Computed values

We ran DFT-HSE06 on Sc2MoO6 (space group I-42m) and found that its mass per unit volume is 4.304 g cm⁻³, its average nearest-neighbour interatomic distance is 1.920 Å, its unit-cell parameter a is 3.866 Å, its unit-cell edge length c is 14.55 Å and its average distance from the Sc site to its 6 nearest neighbors is 2.134 Å.
We ran r2SCAN+rVV10 on Al2HfTe5 (space group Pnma) and found that its mass per unit volume is 5.57 g cm⁻³, its decomposition energy ΔEd (compound minus competing phases) is 31 meV/atom, its cohesive energy of the solid is 4.00 eV atom⁻¹ and its total density of states (TDOS) at EF is 0.18 per eV per atom.
We ran DFT-r2SCAN on Ba4Ge4O11 (space group Pmc21) and found that its mass per unit volume is 4.96 g cm⁻³, its decomposition energy ΔEd (compound minus competing phases) is 53 meV/atom and its cohesive energy of the solid is 5.31 eV atom⁻¹.
When Mg2TaCu (space group I4/mmm) is calculated with DFT-r2SCAN, the mass per unit volume is 7.096 g cm⁻³, the average nearest-neighbour interatomic distance is 2.754 Å, the unit-cell parameter a is 4.299 Å, the unit-cell edge length c is 14.84 Å and the average distance from the Ta site to its 4 nearest neighbors is 2.661 Å.
We ran r2SCAN+rVV10 on amorphous Ta41Zr29Hf24Y6 oxide (remark: a learned potential made the glass) and found that its mass density ρm is 7.599 g cm⁻³, its E is 126.530 GPa, its average cation coordination number is 6.333, its mean bond length ⟨d⟩ is 2.088 Å and its formation energy E_f is -3.416 eV atom⁻¹.
We ran DFT-r2SCAN on BaCdIn (space group C2/m) and found that its mass per unit volume is 6.21 g cm⁻³, its decomposition energy ΔEd (compound minus competing phases) is 14 meV/atom, its cohesive energy of the solid is 2.35 eV atom⁻¹ and its total density of states (TDOS) at EF is 0.65 per eV per atom.
When Si8Sb59Te28Se5 glass (at.%) is calculated with r2SCAN+rVV10 (remark: a learned potential made the glass), the mass density ρm is 5.682 g cm⁻³, the E is 25.706 GPa, the average atomic coordination is 2.880, the mean bond length ⟨d⟩ is 2.816 Å and the formation energy E_f is 0.051 eV atom⁻¹.
We ran DFT-r2SCAN on Sn3Pb3Si2 (space group P3m1) and found that its mass per unit volume is 6.449 g cm⁻³, its average nearest-neighbour interatomic distance is 2.706 Å, its unit-cell parameter a is 4.522 Å, its unit-cell edge length c is 15.04 Å and its average distance from the Pb site to its 4 nearest neighbors is 2.840 Å.
We ran DFT-r2SCAN on Zr2Se (space group Pnnm) and found that its mass per unit volume is 7.14 g cm⁻³, its decomposition energy ΔEd (compound minus competing phases) is -14 meV/atom, its cohesive energy of the solid is 5.69 eV atom⁻¹ and its total density of states (TDOS) at EF is 0.60 per eV per atom.
When RbNaCu2Se2 (space group P-3m1) is calculated with DFT-r2SCAN, the mass per unit volume is 4.770 g cm⁻³, the average nearest-neighbour interatomic distance is 2.699 Å, the unit-cell parameter a is 4.144 Å, the unit-cell edge length c is 9.210 Å and the average distance from the Rb site to its 12 nearest neighbors is 3.544 Å.
When BaY2O4 (space group Pmmn) is calculated with r2SCAN+rVV10, the mass per unit volume is 4.99 g cm⁻³, the decomposition energy ΔEd (compound minus competing phases) is 95 meV/atom and the cohesive energy of the solid is 6.74 eV atom⁻¹.
When PdPb (space group Pnma) is calculated with DFT-r2SCAN, the mass per unit volume is 12.23 g cm⁻³, the decomposition energy ΔEd (compound minus competing phases) is -16 meV/atom, the cohesive energy of the solid is 3.75 eV atom⁻¹ and the total density of states (TDOS) at EF is 0.35 per eV per atom.